First-principles data

Compound; Space group; System; Functional; Result; measured
KBaFeO3(010) slab; Cmce, no. 64; top layer K, then O; r²SCAN+U; moment within spheres of topmost atoms (Fe) 3.61 μB; -
Ca2InSbO6; C2/m, no. 12; +1.6% biaxial strain in the (100) plane; MACE-MPA-0 (machine-learned potential); volume 13.4 Å³/atom; -
ZnInGaO4; R3m, no. 160; -; r²SCAN; "energy above hull 22 meV/atom; cohesive energy 4.46 eV/atom; density 6.40 g/cm³"; ZnInGaO4 (amorphous): density = 5.9 g/cm³ (film, X-ray reflectivity)
AgV2AsO8; P-3m1; -; r²SCAN; "electrons per atom (filled shells, Ag 4d) 9.9; band centre from the valence band top (filled shells, Ag 4d) -0.79 eV; electrons per atom (filled shells, V 3d) 3.0; band centre from the valence band top (filled shells, V 3d) -3.85 eV; electrons per atom (filled shells, As 4s) 0.5; band centre from the valence band top (filled shells, As 4s) -10.38 eV"; -
Sc3BiSb2; C2/c, no. 15; -; r²SCAN+rVV10; resistivity times mean free path along worst axis 51.5 ×10⁻¹⁶ Ω m²; -
ScGaAlN3; P3m1, no. 156; +1.5% biaxial strain in the (0001) plane, other dimensions held; LDA; calculated smallest direct gap 1.999 eV; -
Bi2CuIrO8; Cmmm, no. 65; -; r²SCAN; "nearest neighbours (Cu–O) 1.91 Å; nearest neighbours (Ir–O) 1.91 Å; nearest neighbours (Bi–O) 2.14 Å"; -
Y2Rh6Si; Fm-3m, no. 225; -; r²SCAN; bulk modulus 176 GPa; -
TeSe; I4/m, no. 87; -; r²SCAN+rVV10; resistivity times mean free path along worst axis 59.6 ×10⁻¹⁶ Ω m²; -
CoPtNi2Al4; P4mm, no. 99; -; LDA; calculated band gap 0.00 eV; -
AgCuF3; I4/mmm; -; r²SCAN; "energy above hull 41 meV/atom; cohesive energy 3.42 eV/atom; density 6.05 g/cm³"; -
Ca3P4; Fdd2, no. 43; -; r²SCAN shifted to the HSE06 gap; "refractive index at long wavelengths 3.08; electronic permittivity 9.50; refractive index at 589 nm 3.97; birefringence at long wavelengths 0.427; birefringence at 589 nm 0.873; onset of direct absorption at 1 per μm 1.78 eV"; -
ScIrGa4Al; P4/mmm, no. 123; -; r²SCAN; "mean Bader basin volume (Sc) 11.3 Å³; mean Bader basin volume (Ir) 22.3 Å³; mean Bader basin volume (Ga) 17.2 Å³; mean Bader basin volume (Al) 16.7 Å³"; -
Hg0.125Cd0.875S0.125Te0.875/Hg0.625Cd0.375Te on CdTe(001); -; -; HSE06 with spin–orbit coupling; "electron barrier from the first layer into the second -0.426 eV; hole barrier from the first layer into the second -0.252 eV; calculated first layer's gap 0.888 eV; calculated second layer's gap 0.210 eV"; -
Ba3GaBi; C2/m, no. 12; -; r²SCAN+rVV10; "elastic constant (C11) 40.7 GPa; elastic constant (C12) 13.6 GPa; elastic constant (C13) 14.3 GPa; elastic constant (C22) 37.7 GPa; elastic constant (C23) 14.2 GPa; elastic constant (C33) 32.5 GPa"; -
Ag2In4AsPTe4; C222; -; vdW-DF-cx; energy of mixing from AgIn2AsTe2 and AgIn2PTe2 in the I-4m2 structure -0.027 meV/atom; -
Ga2Al3BAs6; Pm, no. 6; substitutional Pb impurity at the Ga site (site 2 of 2), 1 in 4; mTASK; "calculated widest gap near the Fermi level 0.590 eV; calculated gap between filled and empty levels 0.000 eV"; -
Ba2LaPaAs4; P2/m, no. 10; -; r²SCAN shifted to the HSE06 gap with spin–orbit coupling; "calculated onset above band gap 0.30 eV; onset of direct absorption at 10 per μm 1.25 eV; direct absorption at 589 nm 28 per μm; efficiency of an ideal solar cell 0.5 μm thick by direct absorption 10.1 %"; -
B8P5Sb3; Pm, no. 6; -; PET-OMAD-S (machine-learned potential); lowest optical phonon at the zone centre (negative if imaginary) 85.84 cm⁻¹; -
Sn6Te5Se; C2/m, no. 12; -; r²SCAN+rVV10; calculated band gap 0.00 eV; -
Ca2MnGaS5; Cmc2_1, no. 36; -; r²SCAN; Curie Weiss temperature -77 K; -
Co2Cu2Al(001) slab; I4/mmm, no. 139; 7.1 Å film; PBEsol; surface energy 1.90 J/m2; -
Y2RuPt; P4/mmm, no. 123; -; r²SCAN; resistivity times mean free path along worst axis 29.8 ×10⁻¹⁶ Ω m²; -
CaAg8Te6; R-3, no. 148; -; r²SCAN+rVV10; "plasma frequency 2.42 eV; rms Fermi velocity 3.39 ×10⁵ m/s; resistivity times mean free path 30.6 ×10⁻¹⁶ Ω m²; lowest plasma frequency 2.36 eV; highest plasma frequency 2.45 eV; resistivity times mean free path along best axis 29.7 ×10⁻¹⁶ Ω m²"; -